| compound | symmetry | theory | bulk modulus [GPa] |
|---|---|---|---|
| monoclinic C7H3NO4Pb | P21/c | r²SCAN+rVV10 | 25 |